Compound & Symmetry & Case & Theory & ΔE$_{f}$ [eV] \\
\hline
Fe$_{9}$LaSi$_{4}$ & I4/mcm & neutral vacancy on the La sublattice, La-rich & r2SCAN & 4.9 \\